Simulation summary

formula, symmetry, theory, result
PmTl2P2S7, "C2/m, monoclinic", r2SCAN+rVV10, m*_DOS (electrons) 1.8 m_0; electron effective density of states (Nc) at room temperature 6.3e+19 cm⁻³; energy difference between the first and second conduction bands 0.09 eV; effective mass of a hole (m*h) 1.2 m_0; density-of-states mass md* for holes 2.4 m_0; 300 K effective density of valence-band states NV 9.3e+19 cm⁻³
NaLi2TaO4, I-42m, r²SCAN, m*_DOS (electrons) 0.90 m_0; electron effective density of states (Nc) at room temperature 2.1e+19 cm⁻³; energy difference between the first and second conduction bands 0.99 eV; effective mass of a hole (m*h) 4.1 m_0; density-of-states mass md* for holes 4.3 m_0; 300 K effective density of valence-band states NV 2.2e+20 cm⁻³
Ir2LaO6, "P-31m, trigonal", r²SCAN, m*_DOS (electrons) 5.0 m_0; electron effective density of states (Nc) at room temperature 2.8e+20 cm⁻³; splitting between the lowest CB and the next like-spin CB 0.17 eV; effective mass of a hole (m*h) 3.3 m_0; density-of-states mass md* for holes 9.3 m_0; 300 K effective density of valence-band states NV 7.1e+20 cm⁻³
CuCaCsBr4, "P2_1/m, monoclinic", r2SCAN+rVV10, m*_DOS (electrons) 0.35 m_0; electron effective density of states (Nc) at room temperature 5.3e+18 cm⁻³; energy difference between the first and second conduction bands 0.83 eV; effective mass of a hole (m*h) 3.1 m_0; density-of-states mass md* for holes 4.8 m_0; 300 K effective density of valence-band states NV 2.7e+20 cm⁻³
C20H30Br2Th, "Fmm2, orthorhombic", r2SCAN+rVV10, m*_DOS (electrons) 18 m_0; electron effective density of states (Nc) at room temperature 1.9e+21 cm⁻³; energy difference between the first and second conduction bands 0.07 eV; effective mass of a hole (m*h) 5.5 m_0; density-of-states mass md* for holes 7.6 m_0; 300 K effective density of valence-band states NV 5.2e+20 cm⁻³
RbCaH3, Pm-3m, r²SCAN, m*_DOS (electrons) 1.1 m_0; electron effective density of states (Nc) at room temperature 2.9e+19 cm⁻³; energy difference between the first and second conduction bands 1.81 eV; effective mass of a hole (m*h) 2.6 m_0; density-of-states mass md* for holes 8.8 m_0; 300 K effective density of valence-band states NV 6.6e+20 cm⁻³
MnPb2CsCl8, "P-1, triclinic", r2SCAN+U+rVV10, m*_DOS (electrons) 11 m_0; electron effective density of states (Nc) at room temperature 9.1e+20 cm⁻³; splitting between the lowest CB and the next like-spin CB 2.40 eV; effective mass of a hole (m*h) 23 m_0; density-of-states mass md* for holes 10 m_0; 300 K effective density of valence-band states NV 8.3e+20 cm⁻³
KBiVBr6, P-31c, r2SCAN+U+rVV10, m*_DOS (electrons) 4.0 m_0; electron effective density of states (Nc) at room temperature 2e+20 cm⁻³; splitting between the lowest CB and the next like-spin CB 0.00 eV; energy offset to the CBM of the other spin channel 0.04 eV; effective mass of a hole (m*h) 11 m_0; density-of-states mass md* for holes 5.0 m_0
In2PbI8, "C2/m, monoclinic", r2SCAN+rVV10, m*_DOS (electrons) 0.75 m_0; electron effective density of states (Nc) at room temperature 1.6e+19 cm⁻³; energy difference between the first and second conduction bands 0.34 eV; effective mass of a hole (m*h) 1.7 m_0; density-of-states mass md* for holes 2.6 m_0; 300 K effective density of valence-band states NV 1.1e+20 cm⁻³
Au2CeK2Se4, "C2/m, monoclinic", r2SCAN+rVV10, m*_DOS (electrons) 27 m_0; electron effective density of states (Nc) at room temperature 3.6e+21 cm⁻³; energy difference between the first and second conduction bands 0.00 eV; effective mass of a hole (m*h) 1.0 m_0; density-of-states mass md* for holes 2.6 m_0; 300 K effective density of valence-band states NV 1.1e+20 cm⁻³
UPbLiS4, "Imma, orthorhombic", r²SCAN, m*_DOS (electrons) 6.5 m_0; electron effective density of states (Nc) at room temperature 4.2e+20 cm⁻³; splitting between the lowest CB and the next like-spin CB 0.00 eV; effective mass of a hole (m*h) 1.1 m_0; density-of-states mass md* for holes 3.6 m_0; 300 K effective density of valence-band states NV 1.7e+20 cm⁻³
LiCm(CN2)2, "P2_1/m, monoclinic", r²SCAN, m*_DOS (electrons) 10 m_0; electron effective density of states (Nc) at room temperature 8.2e+20 cm⁻³; splitting between the lowest CB and the next like-spin CB 0.01 eV; effective mass of a hole (m*h) 1.2 m_0; density-of-states mass md* for holes 1.5 m_0; 300 K effective density of valence-band states NV 4.6e+19 cm⁻³
C12H22O2, "P2_1, monoclinic", r2SCAN+rVV10, m*_DOS (electrons) 5.7 m_0; electron effective density of states (Nc) at room temperature 3.4e+20 cm⁻³; energy difference between the first and second conduction bands 0.00 eV; effective mass of a hole (m*h) 5.6 m_0; density-of-states mass md* for holes 7.4 m_0; 300 K effective density of valence-band states NV 5e+20 cm⁻³
Au2CdF8, "P4/mcc, tetragonal", r²SCAN, m*_DOS (electrons) 1.7 m_0; electron effective density of states (Nc) at room temperature 5.7e+19 cm⁻³; energy difference between the first and second conduction bands 0.36 eV; effective mass of a hole (m*h) 3.3 m_0; density-of-states mass md* for holes 5.7 m_0; 300 K effective density of valence-band states NV 3.4e+20 cm⁻³
FeZnRb6O5, "Cm, monoclinic", r2SCAN+U, m*_DOS (electrons) 0.51 m_0; electron effective density of states (Nc) at room temperature 9.1e+18 cm⁻³; splitting between the lowest CB and the next like-spin CB 1.02 eV; density-of-states mass md* for holes 15 m_0; 300 K effective density of valence-band states NV 1.5e+21 cm⁻³; ΔE to next VB (same spin) 0.06 eV
CoCu2HoRa2O7, "Pmmm, orthorhombic", r2SCAN+U, m*_DOS (electrons) 2.2 m_0; electron effective density of states (Nc) at room temperature 8.1e+19 cm⁻³; splitting between the lowest CB and the next like-spin CB 0.01 eV; effective mass of a hole (m*h) 0.58 m_0; density-of-states mass md* for holes 2.9 m_0; 300 K effective density of valence-band states NV 1.2e+20 cm⁻³
HgCs4P2S8, "P-1, triclinic", r2SCAN+rVV10, m*_DOS (electrons) 2.4 m_0; electron effective density of states (Nc) at room temperature 9.1e+19 cm⁻³; energy difference between the first and second conduction bands 0.02 eV; effective mass of a hole (m*h) 2.7 m_0; density-of-states mass md* for holes 4.0 m_0; 300 K effective density of valence-band states NV 2e+20 cm⁻³
HfBa2S4, "Pnma, orthorhombic", r2SCAN+rVV10, m*_DOS (electrons) 0.55 m_0; electron effective density of states (Nc) at room temperature 1e+19 cm⁻³; energy difference between the first and second conduction bands 0.40 eV; effective mass of a hole (m*h) 1.3 m_0; density-of-states mass md* for holes 2.0 m_0; 300 K effective density of valence-band states NV 6.8e+19 cm⁻³
AlAuTe2, "P1, triclinic", r2SCAN+rVV10, m*_DOS (electrons) 0.72 m_0; electron effective density of states (Nc) at room temperature 1.5e+19 cm⁻³; energy difference between the first and second conduction bands 0.19 eV; effective mass of a hole (m*h) 0.43 m_0; density-of-states mass md* for holes 0.52 m_0; 300 K effective density of valence-band states NV 9.5e+18 cm⁻³
C5H22B11NSn, "P-1, triclinic", r2SCAN+rVV10, m*_DOS (electrons) 4.8 m_0; electron effective density of states (Nc) at room temperature 2.7e+20 cm⁻³; energy difference between the first and second conduction bands 0.07 eV; effective mass of a hole (m*h) 23 m_0; density-of-states mass md* for holes 13 m_0; 300 K effective density of valence-band states NV 1.2e+21 cm⁻³
Rb2PtH4, P42/mnm, r²SCAN, m*_DOS (electrons) 2.3 m_0; electron effective density of states (Nc) at room temperature 9e+19 cm⁻³; energy difference between the first and second conduction bands 0.19 eV; effective mass of a hole (m*h) 25 m_0; density-of-states mass md* for holes 29 m_0; 300 K effective density of valence-band states NV 4e+21 cm⁻³
MnTlLiI4, "I-4, tetragonal", r2SCAN+U+rVV10, m*_DOS (electrons) 2.2 m_0; electron effective density of states (Nc) at room temperature 8e+19 cm⁻³; splitting between the lowest CB and the next like-spin CB 0.08 eV; effective mass of a hole (m*h) 4.3 m_0; density-of-states mass md* for holes 3.1 m_0; 300 K effective density of valence-band states NV 1.4e+20 cm⁻³
MgEu2H6, "P-3m1, trigonal", r²SCAN, m*_DOS (electrons) 1.1 m_0; electron effective density of states (Nc) at room temperature 2.9e+19 cm⁻³; splitting between the lowest CB and the next like-spin CB 0.55 eV; energy offset to the CBM of the other spin channel 0.35 eV; effective mass of a hole (m*h) 1.2 m_0; density-of-states mass md* for holes 2.3 m_0
CaZn2O10P2, "Pbcn, orthorhombic", r²SCAN, m*_DOS (electrons) 31 m_0; electron effective density of states (Nc) at room temperature 4.2e+21 cm⁻³; splitting between the lowest CB and the next like-spin CB 0.00 eV; effective mass of a hole (m*h) 10 m_0; density-of-states mass md* for holes 15 m_0; 300 K effective density of valence-band states NV 1.5e+21 cm⁻³
Sn2UNa3S6, "C2/m, monoclinic", r²SCAN, m*_DOS (electrons) 13 m_0; electron effective density of states (Nc) at room temperature 1.2e+21 cm⁻³; splitting between the lowest CB and the next like-spin CB 0.00 eV; effective mass of a hole (m*h) 0.94 m_0; density-of-states mass md* for holes 2.6 m_0; 300 K effective density of valence-band states NV 1.1e+20 cm⁻³
FeTl5Cl8, "F-43m, cubic", r2SCAN+U+rVV10, m*_DOS (electrons) 21 m_0; electron effective density of states (Nc) at room temperature 2.5e+21 cm⁻³; splitting between the lowest CB and the next like-spin CB 0.00 eV; effective mass of a hole (m*h) 3.5 m_0; density-of-states mass md* for holes 8.4 m_0; 300 K effective density of valence-band states NV 6.1e+20 cm⁻³
VTiO4, "I4_1md, tetragonal", r2SCAN+U, m*_DOS (electrons) 6.7 m_0; electron effective density of states (Nc) at room temperature 4.4e+20 cm⁻³; splitting between the lowest CB and the next like-spin CB 0.00 eV; energy offset to the CBM of the other spin channel 0.70 eV; effective mass of a hole (m*h) 2.0 m_0; density-of-states mass md* for holes 5.6 m_0
CrBr2F2, "Cmmm, orthorhombic", r2SCAN+U+rVV10, m*_DOS (electrons) 2.3 m_0; electron effective density of states (Nc) at room temperature 8.9e+19 cm⁻³; splitting between the lowest CB and the next like-spin CB 0.09 eV; effective mass of a hole (m*h) 0.11 m_0; density-of-states mass md* for holes 3.0 m_0; 300 K effective density of valence-band states NV 1.3e+20 cm⁻³
Rb3N2F9, "P321, trigonal", r2SCAN+rVV10, m*_DOS (electrons) 2.5 m_0; electron effective density of states (Nc) at room temperature 1e+20 cm⁻³; energy difference between the first and second conduction bands 0.32 eV; energy separation between the two highest valence bands 0.00 eV
Ta3SeCl7, "P3m1, trigonal", r2SCAN+rVV10, m*_DOS (electrons) 5.0 m_0; electron effective density of states (Nc) at room temperature 2.8e+20 cm⁻³; energy difference between the first and second conduction bands 0.99 eV; effective mass of a hole (m*h) 8.4 m_0; density-of-states mass md* for holes 11 m_0; 300 K effective density of valence-band states NV 8.5e+20 cm⁻³
Fr(NH3)2NH2, C2221, r2SCAN+rVV10, m*_DOS (electrons) 0.41 m_0; electron effective density of states (Nc) at room temperature 6.5e+18 cm⁻³; energy difference between the first and second conduction bands 2.08 eV; effective mass of a hole (m*h) 7.3 m_0; density-of-states mass md* for holes 10 m_0; 300 K effective density of valence-band states NV 8.2e+20 cm⁻³
Li2CdUSe4, P2/m, r²SCAN, m*_DOS (electrons) 3.7 m_0; electron effective density of states (Nc) at room temperature 1.8e+20 cm⁻³; splitting between the lowest CB and the next like-spin CB 0.19 eV; energy offset to the CBM of the other spin channel 0.88 eV; effective mass of a hole (m*h) 1.6 m_0; density-of-states mass md* for holes 3.1 m_0